{"compound": "intermetallic Y2NiGa", "space_group": "P4/mmm", "method": "r2SCAN", "volume per atom [Å³/atom]": 21.0}